DFT results

We ran DFT-r2SCAN on LiTaFeGe (lithium tantalum iron germanide) [F$\bar{4}$3m] and found that its average partial charge on lithium by Bader partitioning is 0.82 e, its average partial charge on tantalum by Bader partitioning is 0.84 e, its average partial charge on iron by Bader partitioning is -0.85 e and its average partial charge on germanium by Bader partitioning is -0.80 e.

We ran DFT-r2SCAN on Cr$_2$N (chromium nitride) [P2$_1$/c] and found that its average partial charge on chromium by Bader partitioning is 0.82 e and its average partial charge on nitrogen by Bader partitioning is -1.65 e.